First-principles data

Compound	Symmetry	Case	Method	Remark	Result	measured
BaZnO₂	Pnma, orthorhombic	-	DFT (r2SCAN)	-	average on-site IFC (Ba) 107 N/m; average on-site IFC (Zn) 169 N/m; average on-site IFC (O) 128 N/m	-
Cs₂V₅O₁₃	I4mm, tetragonal	-	r²SCAN+U and HSE06	-	maximum polar-mode LO frequency ω_LO 1067 cm⁻¹	-
C₁₁H₁₅Cl₂N₂O₃Re	P2₁, monoclinic	-	r²SCAN+rVV10	-	mean N Bader volume 10.9 Å^3; mean H Bader volume 6.1 Å^3; mean Re Bader volume 12.2 Å^3; mean C Bader volume 9.2 Å^3; mean O Bader volume 16.1 Å^3; mean Cl Bader volume 31.7 Å^3	-
GaGeSe	R-3m	neutral Se vacancy, Se-rich	r²SCAN+rVV10	-	defect formation energy 3.46 eV	-
2H-SiC	-	-	DFT (r2SCAN)	-	lowest zone-center optical phonon frequency (negative if imaginary) 270.7 cm⁻¹; orientationally averaged electronic relative permittivity ε_r,∞ 6.587; directionally averaged long-wavelength refractive index 2.566; signed birefringence (n_ε − n_ω) 0.066	electronic permittivity = 6.51 (2H, in the basal plane), refractive index = 2.6686 (2H, at 500 nm); SiC (hexagonal (synthetic moissanite), P63mc): size of the birefringence = 0.043 (single crystal, at 589 nm)
LaNi₂B₂	C2/c, monoclinic	-	DFT (r2SCAN)	-	enthalpy of formation -0.48 eV/atom	-
KNa₃C₄N₄	Fmm2, orthorhombic	-	DFT (r2SCAN)	-	enthalpy of formation -0.34 eV/atom	-
Cu2InAlS2Se2	P1	-	DFT (r2SCAN)	-	hole effective mass (harmonic mean over directions) 0.507 m_e	-
Cs₃TlTh₂Te₆	C2/m, monoclinic	-	r²SCAN+rVV10	-	mean atomic volume 42.9 A^3/atom	-
LiNpBr₄	Imma, orthorhombic	-	r²SCAN+rVV10	-	electron DOS effective mass 31 m_e; N_C (300 K) 4.3e+21 cm⁻³; separation between the lowest conduction band and the next one of the same spin 0.00 eV; hole effective mass m_p* 22 m_e; m_h* (DOS) 16 m_e; N_V (300 K) 1.6e+21 cm⁻³	-
Cu₂HgSnSeTe₃	Cm, monoclinic	-	DFT (PBEsol)	-	D(E) averaged from about 0.2 eV below to about 0.2 eV above E_F 0.084 states/eV per atom	-
KNaMgH₄	Cmcm, orthorhombic	-	DFT (r2SCAN)	-	shortest Mg–H bond length 1.94 Å; shortest Na–H bond length 2.55 Å; shortest K–H bond length 2.58 Å	-
cubic HfO2	Fm-3m	-	DFT (r2SCAN)	-	bulk elastic modulus 271 GPa	HfO2 (PbCl2 type, Pnma): bulk modulus = 340 GPa
Ra₂CdWO₆	Fm-3m, cubic	-	hybrid DFT (HSE06)	-	calculated E_gap 4.58 eV	-
orthorhombic MnSb₂S₄	-	calculated at 300 K	DFT (r2SCAN)	-	lattice contribution to the thermal conductivity along a within one grain of size 100 nm 0.60 W/mK; κ_L along b in a single 100 nm grain 2.3 W/mK; intragranular κ_lat along the c axis (grain size 100 nm) 0.49 W/mK	-
WMoTe2Se2	P3m1	-	r²SCAN+rVV10 shifted to the HSE06 gap	-	ordinary refractive index at 589 nm 5.09; index of refraction for c-polarized light (589 nm) 3.75	-
α-KHF₂	-	Cl substituting for F (Cl(F))	hybrid DFT (HSE06)	-	transition level ε(2+/0) measured from the VBM 1.92 eV; transition level ε(2+/0) measured down from the CBM 7.48 eV	-
RbP₃O₈	P-3, trigonal	-	DFT (r2SCAN)	-	average net Bader charge per Rb atom 0.91 e; average net Bader charge per P atom 3.89 e; average net Bader charge per O atom -1.57 e	-
Sr₃WO₆	C2/m, monoclinic	-	WC	-	calculated direct gap E_g,dir 3.152 eV	-
Mg₂ZnO₃	Immm, orthorhombic	-	r²SCAN+rVV10	-	bulk elastic modulus 178 GPa	-
Rb₂PuI₂Br₄	C2/m, monoclinic	-	r²SCAN+rVV10	-	electron band mass 13.00 m_e	-
amorphous Ti₀.₈Si₀.₂O₂ in contact with single-layer MoS₂	-	-	r²SCAN with hybrid band edges	a learned potential made the glass; this method failed its lab check	E_v(MoS₂) - E_v(Ti₀.₈Si₀.₂O₂) 2.478 eV	-
orthorhombic SrHfO₃(010) on cubic VN(100)	-	-	r²SCAN+rVV10	an idealized interface; this method failed its lab check	inverse interfacial capacitance density in the static limit 0.1 m²/F; interface contribution to EOT (relaxed ions) 0.0 Å	-
Tl₃LaSm₂Te₆	C2/m, monoclinic	-	r²SCAN+rVV10	-	EFG V_zz (La) 0.85 ×10²¹ V/m²; lanthanum electric field gradient (EFG) asymmetry parameter 0.62; absolute value of the nuclear quadrupole coupling constant of lanthanum 4.26 MHz; frequency of the uppermost La NQR line 0.875 MHz	-